Simulation summary

compound  space group  system  theory  remark  result
HfTi2Pd4As4  Pm  holes  r2SCAN + spin-orbit coupling  The undoped crystal's own electrons and holes change the coefficient by 10 μV/K or more up to 10²⁰ per cm³ at 300 K, up to 10²¹ at 600 K and up to 10²¹ at 900 K, and the second set's often at heavier doping and lower temperature too. Those values, of which some even have their sign reversed, hang on the overlap, and on giving electrons and holes the same relaxation time. r2SCAN can close a real gap. HSE06 gives these bands no gap  absolute Seebeck coefficient S(T = 300 K) at doping level N = 1e+18 cm⁻³ -4 uV/K; absolute Seebeck coefficient S(T = 300 K) at doping level N = 1e+19 cm⁻³ -3 uV/K; absolute Seebeck coefficient S(T = 300 K) at doping level N = 1e+20 cm⁻³ 6 uV/K; absolute Seebeck coefficient S(T = 300 K) at doping level N = 1e+21 cm⁻³ 39 uV/K
anti-Ruddlesden–Popper Ca₄Bi₂O  -  hole carriers  r2SCAN + spin-orbit coupling  The undoped crystal's own electrons and holes change the coefficient by 10 μV/K or more up to 10¹⁸ per cm³ at 900 K, and the second set's often at heavier doping and lower temperature too. Those values hang on the gap, and on giving electrons and holes the same relaxation time. r2SCAN usually makes a gap too narrow. HSE06 gives these bands a gap of 0.87 eV  absolute Seebeck coefficient S(T = 300 K) at doping level N = 1e+18 cm⁻³ 376 uV/K; absolute Seebeck coefficient S(T = 300 K) at doping level N = 1e+19 cm⁻³ 194 uV/K; absolute Seebeck coefficient S(T = 300 K) at doping level N = 1e+20 cm⁻³ 63 uV/K
AgAl5Te8  P-42m  holes  HSE06 + spin-orbit coupling  -  absolute Seebeck coefficient S(T = 300 K) at doping level N = 1e+18 cm⁻³ 620 uV/K; absolute Seebeck coefficient S(T = 300 K) at doping level N = 1e+19 cm⁻³ 422 uV/K; absolute Seebeck coefficient S(T = 300 K) at doping level N = 1e+20 cm⁻³ 227 uV/K; absolute Seebeck coefficient S(T = 300 K) at doping level N = 1e+21 cm⁻³ 66 uV/K
In2Te5  I4/m  holes  HSE06 + spin-orbit coupling  -  absolute Seebeck coefficient S(T = 300 K) at doping level N = 1e+18 cm⁻³ 596 uV/K; absolute Seebeck coefficient S(T = 300 K) at doping level N = 1e+19 cm⁻³ 399 uV/K; absolute Seebeck coefficient S(T = 300 K) at doping level N = 1e+20 cm⁻³ 211 uV/K; absolute Seebeck coefficient S(T = 300 K) at doping level N = 1e+21 cm⁻³ 57 uV/K
BaSb₂  P2₁/m  hole carriers  r2SCAN + spin-orbit coupling  The undoped crystal's own electrons and holes change the coefficient by 10 μV/K or more up to 10²⁰ per cm³ at 300 K, up to 10²⁰ at 600 K and up to 10²⁰ at 900 K, and the second set's often at heavier doping and lower temperature too. Those values, of which some even have their sign reversed, hang on the overlap, and on giving electrons and holes the same relaxation time. r2SCAN can close a real gap  absolute Seebeck coefficient S(T = 300 K) at doping level N = 1e+18 cm⁻³ -31 uV/K; absolute Seebeck coefficient S(T = 300 K) at doping level N = 1e+19 cm⁻³ -27 uV/K; absolute Seebeck coefficient S(T = 300 K) at doping level N = 1e+20 cm⁻³ 22 uV/K; absolute Seebeck coefficient S(T = 300 K) at doping level N = 1e+21 cm⁻³ 16 uV/K
Ag₃O  P3̄1m  conduction-band electrons  HSE06 + spin-orbit coupling  -  absolute Seebeck coefficient S(T = 300 K) at doping level N = 1e+18 cm⁻³ -116 uV/K; absolute Seebeck coefficient S(T = 300 K) at doping level N = 1e+19 cm⁻³ -132 uV/K; absolute Seebeck coefficient S(T = 300 K) at doping level N = 1e+20 cm⁻³ -86 uV/K; absolute Seebeck coefficient S(T = 300 K) at doping level N = 1e+21 cm⁻³ -16 uV/K
γ-Ge3N4  Fd-3m  electrons  r2SCAN + spin-orbit coupling  -  absolute Seebeck coefficient S(T = 300 K) at doping level N = 1e+18 cm⁻³ -462 uV/K; absolute Seebeck coefficient S(T = 300 K) at doping level N = 1e+19 cm⁻³ -273 uV/K; absolute Seebeck coefficient S(T = 300 K) at doping level N = 1e+20 cm⁻³ -116 uV/K; absolute Seebeck coefficient S(T = 300 K) at doping level N = 1e+21 cm⁻³ -29 uV/K
GaS₂  P1̄  hole carriers  r2SCAN + spin-orbit coupling  The undoped crystal's own electrons and holes change the coefficient by 10 μV/K or more up to 10¹⁸ per cm³ at 900 K, and the second set's often at heavier doping and lower temperature too. Those values hang on the gap, and on giving electrons and holes the same relaxation time. r2SCAN usually makes a gap too narrow. HSE06 gives these bands a gap of 2.16 eV  absolute Seebeck coefficient S(T = 300 K) at doping level N = 1e+18 cm⁻³ 703 uV/K; absolute Seebeck coefficient S(T = 300 K) at doping level N = 1e+19 cm⁻³ 505 uV/K; absolute Seebeck coefficient S(T = 300 K) at doping level N = 1e+20 cm⁻³ 309 uV/K; absolute Seebeck coefficient S(T = 300 K) at doping level N = 1e+21 cm⁻³ 129 uV/K
erbium oxysulfide (Er₂O₂S)  P3̄m1  conduction-band electrons  r2SCAN + spin-orbit coupling  -  absolute Seebeck coefficient S(T = 300 K) at doping level N = 1e+18 cm⁻³ -499 uV/K; absolute Seebeck coefficient S(T = 300 K) at doping level N = 1e+19 cm⁻³ -303 uV/K; absolute Seebeck coefficient S(T = 300 K) at doping level N = 1e+20 cm⁻³ -128 uV/K; absolute Seebeck coefficient S(T = 300 K) at doping level N = 1e+21 cm⁻³ -40 uV/K
BiAl₂Se₄  P4/nnc  hole carriers  r2SCAN + spin-orbit coupling  -  absolute Seebeck coefficient S(T = 300 K) at doping level N = 1e+18 cm⁻³ 713 uV/K; absolute Seebeck coefficient S(T = 300 K) at doping level N = 1e+19 cm⁻³ 515 uV/K; absolute Seebeck coefficient S(T = 300 K) at doping level N = 1e+20 cm⁻³ 318 uV/K; absolute Seebeck coefficient S(T = 300 K) at doping level N = 1e+21 cm⁻³ 128 uV/K
thallium chloroplatinate (Tl₂PtCl₆)  Fm3̄m  hole carriers  r2SCAN + spin-orbit coupling  -  absolute Seebeck coefficient S(T = 300 K) at doping level N = 1e+18 cm⁻³ 756 uV/K; absolute Seebeck coefficient S(T = 300 K) at doping level N = 1e+19 cm⁻³ 557 uV/K; absolute Seebeck coefficient S(T = 300 K) at doping level N = 1e+20 cm⁻³ 359 uV/K; absolute Seebeck coefficient S(T = 300 K) at doping level N = 1e+21 cm⁻³ 161 uV/K
Sr2PdZrO6  P21/c  electrons  HSE06 + spin-orbit coupling  -  absolute Seebeck coefficient S(T = 300 K) at doping level N = 1e+18 cm⁻³ -635 uV/K; absolute Seebeck coefficient S(T = 300 K) at doping level N = 1e+19 cm⁻³ -437 uV/K; absolute Seebeck coefficient S(T = 300 K) at doping level N = 1e+20 cm⁻³ -240 uV/K; absolute Seebeck coefficient S(T = 300 K) at doping level N = 1e+21 cm⁻³ -61 uV/K